* Sc2TcGe2 (space group No. 127), element: Tc, at: Z: r²SCAN, harmonic single-axis r.m.s. atomic displacement √⟨u²⟩ of Tc at T = 0 K (r2SCAN meta-GGA) 0.0379 angstrom, single-axis r.m.s. atomic displacement √⟨u²⟩ of Tc at T = 298 K (r2SCAN meta-GGA) 0.083 angstrom